Simulation summary

[r2SCAN] NaSrPd4 (space group F-43m, no. 216): DOS(EF) = 0.42 per eV per atom
[r2SCAN] La3Cu2In7 (space group R-3m, no. 166): DOS(EF) = 0.45 per eV per atom
[r2SCAN] PtIrO4 (space group Cmmm, no. 65): DOS(EF) = 0.32 per eV per atom
[r2SCAN] YbAu3 (space group Pmmn): DOS(EF) = 1.21 per eV per atom
[r2SCAN] Sc8Ni2Ag (space group C2/m, no. 12): DOS(EF) = 0.78 per eV per atom
[r2SCAN] Li(O2)4 (space group R-3m, no. 166): DOS(EF) = 0.030 per eV per atom
[r2SCAN+rVV10] YbMg2Bi2 (space group P-3m1, no. 164): DOS(EF) = 0.089 per eV per atom
[r2SCAN] Sr3Ca12Y (space group P4/mmm, no. 123): DOS(EF) = 1.04 per eV per atom
[r2SCAN] Pt14CuIn (space group Amm2): DOS(EF) = 1.30 per eV per atom
[r2SCAN] Y3Co4Al4 (space group I-43m, no. 217): DOS(EF) = 0.71 per eV per atom
[r2SCAN] Sc4NiIrCu2 (space group R-3m): DOS(EF) = 0.57 per eV per atom
[r2SCAN] Mg3Pd (space group Cmcm, no. 63): DOS(EF) = 0.35 per eV per atom
[r2SCAN] Sc3FeC4 (space group Immm, no. 71): DOS(EF) = 0.40 per eV per atom
[r2SCAN] VPt7 (space group I4/mmm, no. 139): DOS(EF) = 1.18 per eV per atom
[r2SCAN] TiIrGa5 (space group P4/mmm): DOS(EF) = 0.39 per eV per atom
[r2SCAN+U] BiCoSbO6 (space group P42nm, no. 102): DOS(EF) = 0.025 per eV per atom
[r2SCAN] Sc3RuGa2AlGe2 (space group Amm2, no. 38): DOS(EF) = 0.24 per eV per atom
[r2SCAN] Mg4PtAu3 (space group P4/mmm, no. 123): DOS(EF) = 0.27 per eV per atom
[r2SCAN] MgZrAl2 (space group P4/mmm, no. 123): DOS(EF) = 0.27 per eV per atom
[r2SCAN] Hf6As2S (space group C2/m): DOS(EF) = 0.63 per eV per atom
[r2SCAN] Zr2Rh5ZnB2 (space group P4/mbm, no. 127): DOS(EF) = 0.28 per eV per atom
[r2SCAN] Sc2Fe (space group C2/m): DOS(EF) = 0.75 per eV per atom
[r2SCAN+rVV10] Sr6AsS4 (space group Cmcm): DOS(EF) = 0.024 per eV per atom
[r2SCAN] hexagonal BaVSe3: DOS(EF) = 0.49 per eV per atom
[r2SCAN] HfNbFe2 (space group P4/mmm, no. 123): DOS(EF) = 0.68 per eV per atom
[r2SCAN] PaRuGa2 (space group P21/m): DOS(EF) = 0.67 per eV per atom
[r2SCAN] Mg3Rh2Pd (space group P4/mmm, no. 123): DOS(EF) = 0.35 per eV per atom
[r2SCAN] SrNb3S6 (space group P63/mcm, no. 193): DOS(EF) = 0.39 per eV per atom
[r2SCAN] Ta6MnAl (space group Pm-3, no. 200): DOS(EF) = 0.71 per eV per atom
[r2SCAN] CaNiIr2Ga4 (space group R-3m, no. 166): DOS(EF) = 0.50 per eV per atom
[r2SCAN] Mg3Ir5B2 (space group P4/mbm, no. 127): DOS(EF) = 0.29 per eV per atom
[r2SCAN] UPd2Ge2 (space group I4/mmm, no. 139): DOS(EF) = 0.66 per eV per atom